DFT results

formula & symmetry & theory & density of states within about 0.2 eV of the Fermi level [states/eV per atom] \\
\hline
GeTiW & P4/nmm & r2SCAN meta-GGA & 0.705 \\